We ran PBE+U on PtFeSn2O6 (#65) (remark: another spin order may be lower) and found that its total spin moment per formula unit is 4.0 μB.

When InSn2Sb (#122) is calculated with r2SCAN+rVV10, the total spin moment per formula unit is 0.00 μB.

When C15 ZrV2 is calculated with r2SCAN+rVV10 (remark: in its own antiferromagnetic order), the total spin moment per formula unit is 0.00 μB.

When Pb2RuNbO6 (#87) is calculated with PBE (remark: another spin order may be lower), the total spin moment per formula unit is 1.0 μB.